{"formula": "TiTaO3", "sg": "P1", "xc": "r2SCAN+U", "unit-cell volume [Å³]": 346.2, "number of atoms in the cell": 30, "volume per atom [Å³]": 11.54}
{"formula": "Ag18Bi5PdSe18", "sg": "P1", "xc": "r2SCAN+rVV10", "unit-cell volume [Å³]": 975.2, "number of atoms in the cell": 42}
{"formula": "In2AlN3", "sg": "P63mc", "xc": "MACE-MPA-0 (machine-learned potential)", "unit-cell volume [Å³]": 170.9, "number of atoms in the cell": 12, "volume per atom [Å³]": 14.24}
{"formula": "MgPbSe2", "sg": "R-3m", "xc": "PBE", "unit-cell volume (hexagonal axes) [Å³]": 308.4, "number of atoms in the cell": 12}
{"formula": "TiFePtNi", "sg": "P4mm", "xc": "r²SCAN", "unit-cell volume [Å³]": 54.38, "number of formula units Z": 1}
{"formula": "CaGa2", "sg": "P63/mmc", "xc": "r²SCAN", "unit-cell volume [Å³]": 125.9, "number of atoms in the cell": 6, "volume per atom [Å³]": 20.99}
{"formula": "HfZr2Ni3Ga3", "sg": "Amm2", "xc": "r²SCAN", "unit-cell volume [Å³]": 277.0, "number of formula units Z": 2}
{"formula": "Fe2MnSn", "sg": "Cmcm", "xc": "r²SCAN", "unit-cell volume (16 atoms) [Å³]": 234.1}
{"formula": "CdTa2O6", "sg": "P-31m", "xc": "HSE06", "unit-cell volume (Z = 1) [Å³]": 115.7}
{"formula": "Hf4Ga3Al", "sg": "Pmm2", "xc": "PET-OMat-S (machine-learned potential)", "unit-cell volume (8 atoms) [Å³]": 151.3}
{"formula": "AlSbO4", "sg": "Cmmm", "xc": "LDA", "unit-cell volume (Z = 2) [Å³]": 120.9}
{"formula": "Ti5V2C2N5", "sg": "R3m", "xc": "PET-OMAD-S (machine-learned potential)", "unit-cell volume (hexagonal axes) [Å³]": 385.4, "number of formula units Z": 3, "volume per atom [Å³]": 9.177}